When La2CuP2O (space group C2/m) is calculated with r2SCAN, the unit cell volume is 484.1 Å³, the number of formula units Z is 4 and the volume per atom is 20.17 Å³.
When Ni2Cu7Sn3 (space group P3m1) is calculated with PBEsol, the conventional cell volume is 161.7 Å³ and the number of formula units Z is 1.
We ran PBEsol on palladium monosilicide (space group Pm-3m) and found that its volume of the conventional unit cell is 27.68 Å³, its number of formula units Z is 1 and its volume per atom is 13.84 Å³.
When Cu5InF8 (space group R-3m) is calculated with r2SCAN, the cell volume (hexagonal axes) is 548.3 Å³, the number of atoms in the cell is 42 and the volume per atom is 13.05 Å³.
When SZO (space group Cmcm) is calculated with HSE06, the cell volume V is 554.8 Å³ and the number of formula units Z is 8.
We ran r2SCAN+rVV10 on TlInZrCl6 (space group P-31c) and found that its cell volume (18 atoms) is 564.3 Å³.
We ran rVV10 on CdI2-type nickel dioxide (remark: doubtful: it relaxed to a cell whose proportions differ from the given one's by over 8%) and found that its unit cell volume (Z = 1) is 29.97 Å³.
When InAuCuSn (space group P3m1) is calculated with PBE, the conventional cell volume is 84.84 Å³ and the number of formula units Z is 1.
When ScGaN2 (space group R-3m) is calculated with PET-OMAD-S (machine-learned potential), the cell volume (hexagonal axes) is 123.3 Å³, the number of formula units Z is 3 and the volume per atom is 10.28 Å³.
We ran PET-MAD-S 1.6 (machine-learned potential) on YAlN2 (space group C2/m) and found that its unit cell volume (16 atoms) is 188.0 Å³.
We ran r2SCAN on Ta3Cr2Mo4 (space group P-3m1) and found that its conventional cell volume is 139.0 Å³ and its number of formula units Z is 1.
We ran r2SCAN on Ba(O2)F (space group Cmme) and found that its volume of the unit cell is 256.0 Å³ and its number of formula units Z is 4.
When HfZr2B2 (space group C2/m) is calculated with optB88-vdW, the unit cell volume (10 atoms) is 169.9 Å³.
When Li2AgBi (space group F-43m) is calculated with r2SCAN+rVV10, the unit cell volume (Z = 4) is 308.8 Å³.
When MgZnSeS (space group P3m1) is calculated with HSE06, the unit cell volume is 92.08 Å³ and the number of atoms in the cell is 4.
We ran r2SCAN on Na3Pu2ZrS6 (space group C2/m) and found that its cell volume V (24 atoms) is 542.4 Å³.
When SnSiO4 (space group C2) is calculated with PBE, the volume of the conventional unit cell (24 atoms) is 442.0 Å³ and the volume per atom is 18.42 Å³.
When MgHf2Au3 (space group P4/mmm) is calculated with PET-OMat-S (machine-learned potential), the cell volume (6 atoms) is 114.3 Å³.
When lithium perrhenate (space group R3m) is calculated with PBE, the unit cell volume (hexagonal axes) is 1319 Å³ and the number of atoms in the cell is 54.
When CoPtCu4 (space group R-3m) is calculated with MACE-MPA-0 (machine-learned potential), the unit cell volume (hexagonal axes, 18 atoms) is 279.7 Å³ and the volume per atom is 15.54 Å³.
We ran r2SCAN on Ba2CaF6 (space group Immm) and found that its unit cell volume is 315.8 Å³ and its number of formula units Z is 2.
When Ca2LaAsO6 (space group P21/c) is calculated with r2SCAN, the unit cell volume is 260.5 Å³, the number of formula units Z is 2 and the volume per atom is 13.03 Å³.
When Ga4Sb2O9 (space group Pbam) is calculated with r2SCAN, the volume of the conventional unit cell is 383.7 Å³, the number of atoms in the cell is 30 and the volume per atom is 12.79 Å³.
When ZrPtIn (space group P-62m) is calculated with PBEsol, the volume of the conventional unit cell is 172.1 Å³, the number of atoms in the cell is 9 and the volume per atom is 19.13 Å³.